We ran PET-OMat-S (machine-learned potential) on Ca3 Mo1 O6 (space group R-3) and found that its conventional cell volume (hexagonal axes) is 851.9 Å³ and its number of formula units Z is 6.
We ran GGA-PBE on spinel CuCr2Te4 and found that its conventional cell volume is 1408 Å³ and its number of atoms in the cell is 56.
We ran r²SCAN on LiSc2CoC4 (space group Immm) and found that its conventional cell volume (Z = 2) is 168.8 Å³.
When Mn2 O4 Si1 (space group Pnma) is calculated with r²SCAN, the conventional cell volume is 322.0 Å³, the number of formula units Z is 4 and the volume per atom is 11.50 Å³.
We ran r²SCAN on C1 Cr2 Ga1 (space group P63/mmc) and found that its conventional cell volume is 190.1 Å³ and its number of formula units Z is 4.
When Pb4Te3S (space group Pm-3m) is calculated with r²SCAN, the conventional cell volume (8 atoms) is 264.6 Å³.
We ran r2SCANh on monoclinic YNiO3 perovskite and found that its conventional cell volume (20 atoms) is 209.4 Å³.
We ran r²SCAN on epsilon-CoSi and found that its conventional cell volume (Z = 4) is 84.16 Å³.
We ran PBE+D3(BJ) on PbSb2Nb2O9 (space group I4/mmm) and found that its conventional cell volume (Z = 2) is 367.4 Å³.
We ran r²SCAN on Cd2 O3 Zn1 (space group Cmc21) and found that its conventional cell volume is 349.7 Å³ and its number of formula units Z is 4.
When B1 N1 (space group Fmm2) is calculated with rev-vdW-DF2, the conventional cell volume is 72.11 Å³, the number of atoms in the cell is 8 and the volume per atom is 9.014 Å³.
When C1 I1 N1 (space group Pmmn) is calculated with LDA, the conventional cell volume is 147.6 Å³ and the number of atoms in the cell is 6.
We ran SevenNet-l3i5 (machine-learned potential) on Mo1 Pd5 (space group P-62m) and found that its conventional cell volume is 91.46 Å³ and its number of atoms in the cell is 6.
When Li2RhScO4 (space group P-3m1) is calculated with AM05, the conventional cell volume is 97.06 Å³ and the number of formula units Z is 1.
When Be4 Na1 Sb3 (space group R-3m) is calculated with SCAN+rVV10, the conventional cell volume (hexagonal axes) is 480.5 Å³ and the number of atoms in the cell is 24.
When Fe1 V1 (space group Pm-3m) is calculated with GGA-PBEsol, the conventional cell volume (Z = 1) is 22.90 Å³.
We ran SevenNet-l3i5 (machine-learned potential) on TaNbSe8 (space group P422) and found that its conventional cell volume is 234.7 Å³ and its number of atoms in the cell is 10.
We ran HSE on Al3 Pt1 Ti2 (space group P3m1) and found that its conventional cell volume (6 atoms) is 97.47 Å³.
When Sc3Rh4Ga (space group R-3m) is calculated with r²SCAN, the conventional cell volume (hexagonal axes) is 375.8 Å³, the number of atoms in the cell is 24 and the volume per atom is 15.66 Å³.
When Al6AsSb5 (space group Pmm2) is calculated with PET-OMat-S (machine-learned potential), the conventional cell volume is 348.2 Å³ and the number of formula units Z is 1.
When Nb3 O6 Y1 (space group C2/m) is calculated with r²SCAN, the conventional cell volume (Z = 2) is 257.8 Å³ and the volume per atom is 12.89 Å³.
We ran r²SCAN on Co1 Fe5 Pd6 (space group Immm) and found that its conventional cell volume is 326.7 Å³ and its number of formula units Z is 2.
We ran r2SCAN+U+rVV10 on As1 Ni2 O14 Re2 V1 (space group P-31c) and found that its conventional cell volume (40 atoms) is 482.4 Å³.
We ran GGA-PBEsol on Ge3 Se1 Te2 (space group Pmmn) and found that its conventional cell volume (Z = 2) is 293.1 Å³.
We ran GGA-PBE on In2MoO4 (space group C2/c) and found that its conventional cell volume is 766.1 Å³ and its number of formula units Z is 4.
We ran r²SCAN on ordered In3Se0.5S1.5 (space group Pm) and found that its conventional cell volume is 254.0 Å³ and its number of atoms in the cell is 10.
When Nb1 O8 Ti1 V2 (space group Cmmm) is calculated with GGA-PBEsol, the conventional cell volume (24 atoms) is 249.4 Å³.
We ran GGA-PBEsol on Ga1 In2 N6 Sc3 (space group R3) and found that its conventional cell volume (hexagonal axes, Z = 3) is 509.8 Å³ and its volume per atom is 14.16 Å³.
When Zr2Ru3PdSi2Ge (space group Amm2) is calculated with BEEF-vdW, the conventional cell volume (18 atoms) is 284.4 Å³.
When ordered Mg0.5Zn0.5O (space group R-3m) is calculated with AM05, the conventional cell volume (hexagonal axes) is 115.0 Å³ and the number of atoms in the cell is 12.
We ran r2SCAN+rVV10 on Br4 Cl2 Na2 Th1 (space group P42/mnm) and found that its conventional cell volume (Z = 2) is 570.6 Å³.
We ran r2SCAN+rVV10 on Am1 Cl8 Fr2 (space group C2/m) and found that its conventional cell volume is 764.5 Å³ and its number of formula units Z is 2.